Simulation summary

r2SCAN+rVV10 predicts that rhombohedral CsPt2Se3 (R-3m) (T/K = 600) has a frequency below which heat is carried (50%) of 34 cm-1 and a frequency below which heat is carried (90%) of 143 cm-1.
r2SCAN+rVV10 gives MoSeS (P-3m1) (at 300 K) a frequency below which heat is carried (50%) of 85 cm-1 and a frequency below which heat is carried (90%) of 142 cm-1.